Simulation summary

compound	space group	functional	result
Pt3Fe3Cu2	Cmmm	HSE12s	unit cell volume 227.5 Å³; number of formula units Z 2; volume per atom 14.22 Å³
tetragonal Th2IrP2	I4/mmm	DFT-r2SCAN	unit cell volume (Z = 2) 228.4 Å³; volume per atom 22.84 Å³
tetragonal In3P2Sb	I-4m2	PET-OMAD-S (machine-learned potential)	unit cell volume (12 atoms) 338.6 Å³
hexagonal Zr6MnSnPb	P-6	DFT-r2SCAN	unit cell volume 196.0 Å³; number of formula units Z 1
tetragonal KCdCl2Br	P4/mmm	DFT-HSE06	unit cell volume (Z = 1) 150.1 Å³; volume per atom 30.03 Å³
Sb3AsSe3	R3m	r2SCAN+rVV10	unit cell volume (hexagonal axes) 656.6 Å³; number of atoms in the cell 21; volume per atom 31.27 Å³
CuGaSSe	P3m1	PBE+D3(BJ)-ATM	unit cell volume (Z = 2) 170.3 Å³
triclinic Cs2Na2ZrS3Se	P1	PET-OMat-S (machine-learned potential)	unit cell volume 351.1 Å³; number of atoms in the cell 9; volume per atom 39.01 Å³
trigonal ordered GaAs0.5Sb0.5	P3m1	DFT-PBEsol	unit cell volume (4 atoms) 102.4 Å³
hexagonal Ti4AlSiC2	P-6m2	PET-OMat-S (machine-learned potential)	unit cell volume (Z = 1) 107.8 Å³
cubic ZnCd3S4	P-43m	WC	unit cell volume 188.0 Å³; number of formula units Z 1
trigonal HfPbSi2O8	P3	DFT-r2SCAN	unit cell volume 250.7 Å³; number of formula units Z 1